First-principles data

Ca2 In6 Mg1 [P3̄m1, no. 164] | r²SCAN | plasma frequency ωp: 4.88 eV | vF,rms: 8.26 ×10⁵ m/s | electrical resistivity times electron MFP: 17.8 ×10⁻¹⁶ Ω m² | lowest plasma frequency ωp: 3.65 eV | Drude plasma energy (maximum over directions): 5.40 eV | resistivity × MFP along the best axis: 15.3 ×10⁻¹⁶ Ω m²
SrPdCuAl5 [Imm2] | r²SCAN | interband ε2 averaged over 800–2500 nm: 28
F6 Pt1 Zn1 [R3̄, no. 148], Dy incorporated on the Pt sublattice | r2SCAN with HSE06 band edges (remark: further charges may be stable; 4f levels left out) | ε(−/0) − Ev: 1.44 eV | Ec − ε(−/0): 2.92 eV
double perovskite Bi₂FeCrO₆ | r2SCAN+U | formation energy: -1.69 eV per atom
CuAl5S8 [F-43m], at 600 K | r²SCAN | wavenumber below which modes carry 50% of the heat in a polycrystal with 100 nm grains: 76 cm-1 | wavenumber below which modes carry 90% of the heat in a polycrystal with 100 nm grains: 222 cm-1
Zn₂SiO₄-V, at 300 kelvin | r²SCAN | heat-carrier mean free path (median): 41 nm | κ-weighted median phonon speed: 3.7 km s⁻¹ | median relaxation time of heat-carrying phonons: 9.5 ps
Cu3 Hf2 In2 Ni1 [P3m1, no. 156] | r²SCAN | number of electrons in occupied 5d states per Hf atom: 3.2 | centroid of the occupied Hf 5d PDOS (EF = 0): -2.44 eV | number of electrons in occupied 3d states per Ni atom: 8.8 | centroid of the occupied Ni 3d PDOS (EF = 0): -2.00 eV | number of electrons in occupied 3d states per Cu atom: 9.7 | centroid of the occupied Cu 3d PDOS (EF = 0): -3.59 eV
Li6PO5Cl [F-43m] | GGA-PBEsol | volume: 10.6 Å³/atom
B4 Nb1 Sc1 [Immm, no. 71] | r²SCAN (remark: metallic, and in good metals electrons carry most of the heat) | electron thermal conductivity ke at 300 K (WF law): 92 W m-1 K-1 | Pugh ratio (K/G): 1.00 | longitudinal wave velocity: 10.5 km s⁻¹ | shear wave velocity: 6.85 km s⁻¹ | average sound velocity: 7.50 km s⁻¹ | T_Debye: 1056 K | lower limit of lattice thermal conductivity: 3.0 W m-1 K-1
Nd2 O7 Ru2 [Fd3̄m, no. 227] | r²SCAN | effective mass of electrons: 1.30 m₀
CaZr/a-SiO₂ interface | r2SCAN with HSE06 band edges (remark: a learned potential made the glass; doubtful) | EF − Ev at the interface: 6.092 eV
Rh4 Si4 Sr3 [Immm, no. 71] | r²SCAN | ε2^inter(3 eV): 8.8 | ε2^inter(5 eV): 4.1
ordered PtS₁.₅Te₀.₅ [P3m1, no. 156], +1.5% isotropic strain within the (0001) plane | r2SCAN+D3(BJ) | lowest zone-center optical phonon frequency (negative if imaginary): 37.24 cm-1
ordered Ba₀.₅Sr₀.₅ZnIn [P3̄m1, no. 164] | r²SCAN | ε2^inter(0.5 eV): 19 | ε2^inter(0.75 eV): 31 | ε2^inter(1 eV): 37 | ε2^inter(1.25 eV): 28 | ε2^inter(1.5 eV): 25 | ε2^inter(2 eV): 14
NbTeBr3 [P2/c] | r2SCAN+rVV10 | formation energy: -0.90 eV per atom
K1 O4 Rb2 Tc1(100) slab [I4̄, no. 82], film thickness 15.8 Å | r²SCAN | mean nearest-neighbor separation: 2.157 Å | distance between the top and bottom atomic planes of the slab: 14.78 Å | shortest interatomic distance d_min: 1.778 Å
Co2 Fe3 Mn2 [I4mm, no. 107] | PBEsol+DMFT | largest long-lived d-shell local moment in the paramagnetic state: 1.278 Bohr magnetons | maximum instantaneous local moment of a d shell: 2.192 Bohr magnetons | m*/m_band: 2.104
Ca2 O3 Sr1 [Immm, no. 71] | HSE | theoretical lowest direct bandgap: 5.16 eV
Ta on AlGaAs2(001) | r2SCAN with HSE06 band edges (remark: this method failed a lab check: a barrier's change between two contacts on one III–V crystal; this method failed a lab check: a barrier's change between two nitrides or other such compounds on Si or Ge) | Ec − EF at the interface: 0.88 eV | EF − Ev at the interface: 0.86 eV
Ag3 Cs1 Se4 Zr1 [P4̄3m, no. 215] | HSE | theoretical lowest direct bandgap: 2.90 eV | theoretical band gap in the presence of spin-orbit coupling: 2.07 eV
Fe1 Ni1 Sb2 Zr2 [R3m, no. 160] | r²SCAN | effective mass of electrons: 1.20 m₀
Zr2RhAs [P21/m] | r²SCAN | real part of the dielectric function at 633 nm: 5.0 | imaginary part of the dielectric constant at a wavelength of 633 nm: 18
Fe1 O2 Rb1(011) slab [Pna2₁, no. 33] | r2SCAN+U (remark: may be polar) | surface energy γ: 0.90 J/m²
Bi4Mg(P2O7)4 [P1] | r2SCAN shifted to the HSE06 gap | theoretical absorption onset relative to the band gap: 0.04 eV | optical absorption edge at 10 μm⁻¹ (direct transitions only): 3.51 eV | direct absorption coefficient at 589 nm: 2.9 per μm | maximum theoretical PV efficiency for a 0.5-micrometer-thick absorber (direct absorption only): 24.8 %